KRb3NiHgO4 [Amm2] was studied in SevenNet-l3i5 (machine-learned potential), where its cell volume equals 480.7 Å³ and its number of atoms in the cell equals 20.

thortveitite (scandium disilicate) [C2/m] was studied in PBE, where its cell volume equals 259.2 Å³ and its number of atoms in the cell equals 22.

Zn2GaAl5 [Cmcm] was studied in r2SCAN, where its cell volume equals 544.3 Å³, its number of formula units Z equals 4 and its volume per atom equals 17.01 Å³.

NaLiNb2Te4 [C2/m] was studied in r2SCAN, where its cell volume equals 386.3 Å³ and its number of formula units Z equals 2.

HgMgS2 [R3m] was studied in LDA, where its cell volume (hexagonal axes) equals 278.4 Å³ and its number of formula units Z equals 3.

Within HSE06, Ca4HfTi3O12 [P21/c] is found to have a cell volume of 460.4 Å³ and a number of formula units Z of 2.

TiTaSnS6 [Cm] was studied in r²SCAN+rVV10, where its cell volume equals 376.4 Å³, its number of formula units Z equals 2 and its volume per atom equals 20.91 Å³.

Ag2ZrTeO6 [R3] was studied in PBEsol, where its cell volume (hexagonal axes, 30 atoms) equals 410.2 Å³.

Within PBEsol, trigonal tellurium [P3121] is found to have a cell volume (3 atoms) of 95.47 Å³ and a volume per atom of 31.82 Å³.

Li2AuSb [F-43m] was studied in LDA, where its cell volume (Z = 4) equals 270.3 Å³.

Within r2SCAN, Sc4RuAl3 [Im-3m] is found to have a cell volume of 294.9 Å³ and a number of formula units Z of 2.

Within PET-MAD-S 1.6 (machine-learned potential), Zr6Ge2N [P-31m] is found to have a cell volume (9 atoms) of 185.8 Å³.

Within r²SCANh, Ca12Bi8Ge11SiO48 [I-4] is found to have a cell volume of 2160 Å³ and a number of formula units Z of 2.

Ta2Nb4As3Bi3 [Cm] was studied in r2SCAN, where its cell volume (Z = 2) equals 486.1 Å³ and its volume per atom equals 20.25 Å³.

Within r2SCAN, Zr2Zn3In [Pmm2] is found to have a cell volume of 109.7 Å³, a number of formula units Z of 1 and a volume per atom of 18.28 Å³.

UPt2Si2 [P4/nmm] was studied in r2SCAN, where its cell volume equals 175.2 Å³, its number of atoms in the cell equals 10 and its volume per atom equals 17.52 Å³.